{"formula": "chalcopyrite N2SnZn", "case": "interstitial H atom (H_i)", "xc": "DD-RSH-CAM", "charge-state transition level (+/0) referenced to the VBM [eV]": 1.25, "charge-state transition level (+/0) under the CBM [eV]": 0.00}
{"formula": "C4IrSc3", "sg": "Immm, #71", "case": "neutral Ir vacancy (V_Ir), Ir-rich", "xc": "r2SCAN", "energy of formation with atoms fixed at their unrelaxed positions [eV]": 3.29, "change in total magnetic moment [μB]": 0.0}
{"formula": "NiO6PtSr2", "sg": "Cm, #8", "xc": "r²SCAN+U", "unsigned on-site spin magnetic moment (Ni, w/ SOC) [μB]": 1.65, "unsigned on-site spin magnetic moment (Pt, w/ SOC) [μB]": 0.41, "unsigned on-site spin magnetic moment (O, w/ SOC) [μB]": 0.11}
{"formula": "AlN3SiSr", "sg": "P2_1, #4", "xc": "HSE06", "calculated minimum direct band gap [eV]": 4.75, "calculated E_g^SOC [eV]": 4.61}
{"formula": "Mn3Sb", "sg": "P6_3/mmc, #194", "xc": "r2SCAN", "heat of formation [eV per atom]": -0.03}
{"formula": "spinel Cr2CuTe4", "xc": "r²SCAN+rVV10", "bulk modulus B_0 [GPa]": 65}
{"formula": "Li6WN4", "sg": "P42/nmc", "xc": "r2SCAN", "nearest-neighbour bond length d(W–N) [Å]": 1.88, "nearest-neighbour bond length d(Li–N) [Å]": 2.03}
{"formula": "ScHf4Cu", "sg": "P4/mmm", "xc": "r2SCAN", "resistivity ρ at 300 K [μΩ-cm]": 74.4}
{"formula": "beta-N2SZr2", "xc": "r2SCAN", "occupation n_4d per Zr atom": 2.1, "centroid of the occupied Zr 4d PDOS (E_VBM = 0) [eV]": -3.73, "occupation n_2p per N atom": 4.1, "centroid of the occupied N 2p PDOS (E_VBM = 0) [eV]": -3.21, "occupation n_3p per S atom": 4.8, "centroid of the occupied S 3p PDOS (E_VBM = 0) [eV]": -3.07}
{"formula": "FrNbS4", "sg": "C2/c", "xc": "HSE06", "calculated minimum direct band gap [eV]": 1.69, "calculated E_g^SOC [eV]": 1.69, "calculated lowest direct bandgap including spin-orbit interaction [eV]": 1.69}
{"formula": "HfCo5P2", "sg": "Immm", "xc": "r2SCAN", "Hf-site V_zz [×10²¹ V/m²]": 15.5, "electric field gradient asymmetry η at the hafnium nucleus": 0.05, "modulus of the hafnium nuclear quadrupole coupling e²Qq/h [MHz]": 1263, "highest-frequency Hf NQR line [MHz]": 271, "P-site V_zz [×10²¹ V/m²]": 2.91, "electric field gradient asymmetry η at the phosphorus nucleus": 0.81}
{"formula": "Nb2RhZn", "sg": "Pmmm", "xc": "r2SCAN", "average QTAIM charge of Nb [e]": 0.76, "average QTAIM charge of Rh [e]": -1.14, "average QTAIM charge of Zn [e]": -0.38}
{"formula": "GaHf4Mo", "sg": "P4/mcc, #124", "xc": "r2SCAN", "bulk modulus B_0 [GPa]": 129}
{"formula": "CuITe2", "sg": "P2_1/c, #14", "xc": "r²SCAN+rVV10", "hole DOS effective mass [m_0]": 5.3, "effective DOS N_v (T = 300 K) [cm⁻³]": 3.1e+20, "splitting of the top two valence bands [eV]": 0.00}
{"formula": "Ba4Y2Cu6NiO15", "sg": "Cm", "xc": "r²SCAN+U", "V/N [A^3/atom]": 13.4}
{"formula": "Ag4Sn", "sg": "C2/m, #12", "xc": "MACE-MPA-0 (machine-learned potential)", "remark": "doubtful", "bulk modulus B_0 [GPa]": 69}